DFT results

formula; symmetry; case; functional; remark; volume [Å³ per atom]
Hf2ZrTiC2Si2; P1; 2 + 2 superlattice; DFT (r2SCAN); -; 15
Sr5NpN5; No. 5; -; DFT (r2SCAN); -; 19
HfNb4C5; I4/m; -; DFT (r2SCAN); -; 11
CsNaB2Cl8; P-3; -; r2SCAN+rVV10; -; 24
LaY5Ag6; Cmmm; -; DFT (r2SCAN); -; 24
PtPbF6; No. 148; -; DFT (r2SCAN); doubtful: two programs disagree under PBEsol; 16
Ag2BiTlSe4; No. 12; -; DFT (PBEsol); -; 23
Mg6GaSi2; No. 71; -; DFT (r2SCAN); -; 20
SnSi2; No. 74; pressurized to 2 GPa; DFT (r2SCAN); -; 24
Zr3Ni; Cmcm; -; DFT (r2SCAN); -; 20
Mn2RhAuN; P4/mmm; -; DFT (r2SCAN); -; 13
CsPd2Te3; No. 164; -; r2SCAN+rVV10; -; 33